{"compound": "Cu3AgO2", "space_group": "R-3m, #166", "system": "temperature: 900, bands: hse06, carriers: electrons, doping: 19", "method": "perturbation theory (r2SCAN+U)", "electronic permittivity, as AMSET was given it": 6.9}
{"compound": "ordered TlIn0.5Ga0.5Te2", "space_group": "P4/nbm, #125", "system": "temperature: 600, bands: hse06, carriers: electrons, doping: 19", "method": "perturbation theory (r2SCAN)", "electronic permittivity, as AMSET was given it": 11.5}
{"compound": "Sc2SeS2", "space_group": "Fddd, #70", "system": "temperature: 300, bands: hse06, carriers: holes, doping: 19", "method": "perturbation theory (r2SCAN)", "electronic permittivity, as AMSET was given it": 7.5}
{"compound": "BiLa3O7", "space_group": "Cmcm, #63", "system": "temperature: 900, bands: hse06, carriers: electrons, doping: 19", "method": "perturbation theory (r2SCAN)", "electronic permittivity, as AMSET was given it": 4.6}